{"formula": "La₂MgNi₃Ga₄", "sg": "P4̄m2", "xc": "DFT-r2SCAN", "electric field gradient Vzz at La [×10²¹ V/m²]": 8.01, "quadrupole asymmetry parameter for lanthanum": 0.10, "abs(CQ) for La [MHz]": 39.9, "frequency of the uppermost La NQR line [MHz]": 8.54, "electric field gradient Vzz at Mg [×10²¹ V/m²]": -0.34, "quadrupole asymmetry parameter for magnesium": 0.00}
{"formula": "VSbO₅", "sg": "Cc", "xc": "DFT-r2SCAN", "magnetic moment per atom [μ_B/atom]": 0.00}
{"formula": "MgZr₂In₃", "sg": "Cmmm", "xc": "DFT-r2SCAN", "CIE L*": 76, "a*": -1, "colour coordinate b*": -3, "CIELAB chroma C*": 3}
{"formula": "C₂H₆N₄NaO₄P", "sg": "C2/c", "xc": "r²SCAN+rVV10", "valence-band hole effective mass at an angle of 2° to c [m0]": 3.8, "effective mass of holes in the b direction [m0]": 14, "hole effective mass at 2° from the a* axis [m0]": 17}